Q: What does PET-MAD corrected by r2SCAN, by thermodynamic integration give for damiaoite (PtIn2)?
A: The melting temperature is 1343 K, the heat of fusion by a potential corrected by DFT is 78.0 kJ/mol and the relative volume change upon melting from a DFT-corrected interatomic potential is 4.6 %.
Measurements on it find a melting point of 1039 °C, or 1312 K (CaF2 type (C1), incongruent, peritectic).